Calculated properties

According to r2SCAN+DMFT at 600 K with a fixed double counting, paramagnetic, Co1 Ru7 (No. 187) has an Eg (DMFT, paramagnetic) of 0.0 eV, a DMFT mass enhancement of 1.21, a linear specific-heat coefficient γ (DMFT, per f.u.) of 22.9 mJ/(mol K²), a largest instantaneous local magnetic moment along one axis from DMFT of 1.57 Bohr magnetons and a max. long-lived local moment mz (DMFT, PM phase) of 0.20 Bohr magnetons.
According to PBEsol+DMFT at 600 K with U = 10 eV, paramagnetic, Ba2 Mn2 O5 (No. 74) (u: 10.0, double counting: following, bands: pbesol, kelvin: 600) has an Eg (DMFT, paramagnetic) of 0.0 eV, a max. long-lived local moment mz (DMFT, PM phase) of 3.99 Bohr magnetons and a largest instantaneous local magnetic moment along one axis from DMFT of 4.12 Bohr magnetons.
According to PBEsol+DMFT at 600 K with a fixed double counting, paramagnetic, Mn1 Ti1 (No. 221) has an Eg (DMFT, paramagnetic) of 0.0 eV, a DMFT mass enhancement of 1.50, a linear specific-heat coefficient γ (DMFT, per f.u.) of 10.9 mJ/(mol K²), a largest instantaneous local magnetic moment along one axis from DMFT of 2.07 Bohr magnetons and a max. long-lived local moment mz (DMFT, PM phase) of 0.60 Bohr magnetons.
At the r2SCAN+DMFT at 600 K, paramagnetic level, Ba1 La1 O6 Ta1 V1 (No. 1) (double counting: following, kelvin: 600) shows an Eg (DMFT, paramagnetic) of 2.5 eV, a max. long-lived local moment mz (DMFT, PM phase) of 2.88 Bohr magnetons and a largest instantaneous local magnetic moment along one axis from DMFT of 2.97 Bohr magnetons.